Calculated properties

compound	symmetry	theory	result
Mn2FeGa3	Cmce	r2SCAN	unit cell volume (48 atoms) 656.6 Å³; volume per atom 13.68 Å³
Pb4TiO6	No. 9	r2SCAN+rVV10	unit cell volume (Z = 4) 806.1 Å³